Computed values

ZnScInTe3 [Pnma] was studied in r²SCAN+rVV10, where its energy above hull equals 57 meV/atom, its cohesive energy equals 3.47 eV/atom, its density equals 5.69 g/cm³ and its formation energy with spin-orbit coupling equals -0.785 eV/atom.
Rb3DyY2Se6 [C2/m] was studied in r²SCAN+rVV10 (remark: 4f levels left out), where its energy above hull equals 0.0 meV/atom and its density equals 4.92 g/cm³.